| crystal | symmetry | system | experiment | method | remark | calculated band gap [eV] |
|---|---|---|---|---|---|---|
| Ca3MoO6 | R-3 | start: r²SCAN | - | GW (G0W0@r2SCAN) | - | 4.57 |
| (0 1 0)-oriented Hf2TaMoSi2 surface | Pmc21 | thickness t = 16.5 Å | - | HISS | - | 0.00 |
| rock-salt calcium selenide | - | - | band gap = 3.85 eV (NaCl type, single crystal, 2 K, indirect, X conduction band to Γ valence band) | HSE06 hybrid DFT | - | 3.00 |
| Al2Zr2GeO6(BO3)2 | C2 | - | - | HSE06 hybrid DFT | - | 5.33 |
| boron monoselenide | - | two-dimensional crystal, two monolayers stacked with a 180° twist, selenium over hollow sites | - | N12-SX | - | 3.35 |
| CuInW2O8 | C2/c | - | - | SCAN0 | - | 2.89 |
| Fe2CoPt2Ni | P4mm | - | - | HSE06 hybrid DFT | doubtful: the cell isn't fully relaxed | 0.00 |
| (1 0 0)-oriented SrMgAgSn2 surface | I-4m2 | thickness t = 13.8 Å | - | r2SCAN meta-GGA | - | 0.00 |
| Ca2AuTe | Cmcm | - | - | HSE06 hybrid DFT | - | 0.00 |
| Cs2NiBr5 | P4/mmm | - | - | LDA+U | - | 0.00 |
| AgScZr2 | Pmm2 | - | - | optB88-vdW | - | 0.00 |
| TlGeSbO4 | P21/m | - | - | HSE06 hybrid DFT | - | 3.77 |
| BaSrHfZrO6 | P21 | - | - | HSE06 hybrid DFT | - | 5.20 |
| ZrHfSe2Te2 | P2/m | - | - | HISS | - | 0.23 |
| Y3AgO6 | P2/m | on the lattice of La3AgO6 | - | HSE06 hybrid DFT | - | 1.98 |
| MgHg2Cd2Se5 | I-4m2 | - | - | r2SCAN+rVV10 | - | 0.50 |